Calculated properties

compound; space group; theory; result
ordered Mg₂.₅Zn₀.₅Au₂; P4/mmm; r2SCAN; "energy above the ground-state hull 23 meV per atom; cohesive energy of the solid 2.88 eV/atom; electronic DOS g(E_F) 0.26 per eV per atom; unrenormalised electronic heat capacity coefficient 3.10 mJ/(mol K²); ρ_calc 9.27 g cm⁻³; ΔE_f with SOC -0.513 eV/atom"
Y₂CuAgGa₂; P3m1; r2SCAN; "energy above the ground-state hull 29 meV per atom; cohesive energy of the solid 4.00 eV/atom; electronic DOS g(E_F) 0.38 per eV per atom; unrenormalised electronic heat capacity coefficient 5.34 mJ/(mol K²); ρ_calc 6.71 g cm⁻³"